First-principles data

[HSE] monoclinic AlGaV2O8 (space group C2/m, #12) (remark: doubtful: it includes the strain energy of another functional's geometry): energy of mixing from GaVO4 and AlVO4 in the Cmcm structure = -0.559 meV/atom